DFT results

At the DFT (r2SCAN) level, Sr2AuIn2 (C2/m) shows a resistivity–mean free path product along the worst axis of 54.7 ×10⁻¹⁶ Ω m².